Calculated properties

compound & symmetry & functional & remark & result \\
\hline
CoAl7 & P2/m & HSEsol+SOC & - & unit cell volume (8 atoms) 117.3 Å³; volume per atom 14.66 Å³ \\
ZnBeFe10 & No. 123 & r2SCAN meta-GGA & - & unit cell volume 138.4 Å³; number of formula units Z 1 \\
Sc2BC2 & I4/mmm & WC & - & unit cell volume (10 atoms) 115.6 Å³ \\
Pb2RaF6 & No. 71 & r2SCAN+rVV10 & - & unit cell volume (Z = 2) 331.2 Å³; volume per atom 18.40 Å³ \\
gold(III) phosphate (AuPO4) & No. 85 & r2SCAN+D4 & - & unit cell volume (Z = 2) 162.1 Å³ \\
iron (Fe) & No. 191 & r2SCAN-L & doubtful: it relaxed to a cell whose proportions differ from the given one's by over 8% & unit cell volume 36.24 Å³; number of atoms in the cell 3 \\
iron(III) antimonate (FeSbO4) & No. 109 & DFT (PBEsol) & - & unit cell volume (24 atoms) 264.2 Å³ \\
Au5Li2 & No. 12 & DFT (PBEsol) & - & unit cell volume (14 atoms) 227.3 Å³; volume per atom 16.24 Å³ \\
carbon (C) & No. 166 & r2SCAN+rVV10 & - & unit cell volume (hexagonal axes) 107.6 Å³; number of atoms in the cell 12; volume per atom 8.970 Å³ \\
Pb4Si3C & No. 156 & HSE12 & - & unit cell volume (Z = 1) 211.8 Å³ \\
NiGe & Pm-3m & TPSS & - & unit cell volume (2 atoms) 25.48 Å³ \\
Zn3MgO4 & No. 160 & DFT-LDA & - & unit cell volume (hexagonal axes) 277.5 Å³; number of atoms in the cell 24; volume per atom 11.56 Å³ \\
Y4Mg3Mn2 & P2/m & r2SCAN meta-GGA & - & unit cell volume (Z = 1) 231.4 Å³ \\
MoTi & No. 65 & PET-OMAD-S (machine-learned potential) & - & unit cell volume 61.48 Å³; number of formula units Z 2 \\
As2OSeS & P1 & r2SCAN+D3(BJ) & - & unit cell volume (10 atoms) 215.7 Å³ \\
Si3GeO8 & No. 5 & SCAN & - & unit cell volume 339.3 Å³; number of formula units Z 2 \\
Zn6Na2O7 & No. 174 & r2SCAN meta-GGA & - & unit cell volume (Z = 1) 193.7 Å³ \\
ZnY2BaO5 & No. 62 & r2SCANh & - & unit cell volume 495.0 Å³; number of atoms in the cell 36 \\
calcium azide (Ca(N3)2) & No. 70 & r2SCAN meta-GGA & - & unit cell volume 736.4 Å³; number of atoms in the cell 56 \\
Ru2Ca2Si & No. 71 & r2SCAN meta-GGA & - & unit cell volume 198.5 Å³; number of atoms in the cell 10 \\
CuNi2Co & No. 225 & r2SCAN meta-GGA & - & unit cell volume 175.5 Å³; number of formula units Z 4; volume per atom 10.97 Å³ \\
MnFeCoNi & P4mm & r2SCAN meta-GGA & - & unit cell volume (Z = 1) 47.72 Å³ \\
InCdCa2 & No. 225 & r2SCAN meta-GGA & - & unit cell volume 448.3 Å³; number of atoms in the cell 16 \\
Co6Mg3Al2Si & Immm & r2SCAN meta-GGA & - & unit cell volume (Z = 2) 282.9 Å³; volume per atom 11.79 Å³ \\
VMo2PtTe8 & P2/m & optB88-vdW & - & unit cell volume 328.5 Å³; number of formula units Z 1 \\
zirconium germanate (ZrGeO4) & No. 65 & rigid-ion Morse (force field) & - & unit cell volume (Z = 2) 132.7 Å³; volume per atom 11.06 Å³ \\
HgCd2SeTe2 & No. 119 & Stillinger-Weber (force field) & - & unit cell volume 380.4 Å³; number of formula units Z 2 \\
SnWO5 & Pmc21 & DFT-LDA & - & unit cell volume (Z = 2) 179.5 Å³; volume per atom 12.82 Å³ \\
Ga2AsSb & No. 38 & DFT (PBEsol) & - & unit cell volume (32 atoms) 818.1 Å³; volume per atom 25.57 Å³ \\
MoYC2 & No. 194 & r2SCAN+SOC & - & unit cell volume (Z = 2) 100.0 Å³ \\
Cr4ZrHf & No. 216 & r2SCAN meta-GGA & - & unit cell volume 355.1 Å³; number of formula units Z 4 \\
TiTa2SiC4 & No. 156 & optB86b-vdW & - & unit cell volume (Z = 1) 103.4 Å³; volume per atom 12.92 Å³ \\